| formula | system | theory | remark | result |
|---|---|---|---|---|
| amorphous ZrO2 | C on O's site | DFT-HSE06 | this method failed its lab check; a learned potential made the glass | CTL standard deviation across sites, (+2/+1), relative to E_VBM 0.28 eV; CTL standard deviation across sites, (+1/0), relative to E_VBM 0.37 eV; CTL standard deviation across sites, (-1/-2), relative to E_VBM 0.27 eV; CTL standard deviation across sites, (+2/0), relative to E_VBM 0.29 eV; CTL standard deviation across sites, (0/-2), relative to E_VBM 0.22 eV; CTL standard deviation across sites, (+1/-2), relative to E_VBM 0.16 eV |
| a-ZnSnO3 | silicon-for-zinc substitution | DFT-HSE06 | this method failed its lab check; a learned potential made the glass; often metastable; the carrier often lies away from the defect | CTL standard deviation across sites, (+2/0), relative to E_VBM 0.13 eV |